With PBEsol+DMFT, we obtain for Co2Pt4AuCu (P4mm) (+1.5% biaxial strain parallel to (110)) an electronic specific heat coefficient C_el/T of 116.40 mJ/(mol K²).
Calculations on Zr2FeIr9 (P4/mmm) with r²SCAN yield an energy above the convex hull of 24 meV per atom, a cohesive energy of 7.23 eV per atom, a DOS(E_F) of 0.68 per eV per atom, a band value of the electronic specific heat coefficient of 19.2 mJ/(mol K²), a ρ of 18.23 g/cc and a SOC-corrected formation energy of -0.541 eV per atom.
With r²SCAN, we obtain for ScZrSe (Cmcm) an energy above the convex hull of 80 meV per atom, a cohesive energy of 5.23 eV per atom, a DOS(E_F) of 0.33 per eV per atom, a band value of the electronic specific heat coefficient of 2.34 mJ/(mol K²) and a ρ of 5.45 g/cc.
Calculations on ordered Ba0.125Sr0.375Ca0.5 (Immm) with r²SCAN yield an energy above the convex hull of 82 meV per atom, a cohesive energy of 1.90 eV per atom, a DOS(E_F) of 0.75 per eV per atom, a band value of the electronic specific heat coefficient of 1.76 mJ/(mol K²) and a ρ of 2.29 g/cc.
Calculations on LiAcAgGe2 (I-4m2) with r²SCAN yield an energy above the convex hull of 0.0 meV per atom, a cohesive energy of 3.75 eV per atom, a DOS(E_F) of 0.26 per eV per atom, a band value of the electronic specific heat coefficient of 3.10 mJ/(mol K²), a ρ of 7.49 g/cc and a SOC-corrected formation energy of -0.607 eV per atom.
With r²SCAN, we obtain for CaNi3AgB (P6/mmm) an energy above the convex hull of 0.0 meV per atom, a cohesive energy of 4.50 eV per atom, a DOS(E_F) of 0.30 per eV per atom, a band value of the electronic specific heat coefficient of 4.20 mJ/(mol K²) and a ρ of 6.84 g/cc.
Calculations on TaPd (P4/nmm) with r²SCAN yield a specific heat (300 K) of 0.172 J g⁻¹ K⁻¹ and a C_el of 0.8 J/(mol K).
Calculations on Mn6CN2 (P-31m) (at 15 GPa) with PBEsol+DMFT yield an electronic specific heat coefficient C_el/T of 92.97 mJ/(mol K²).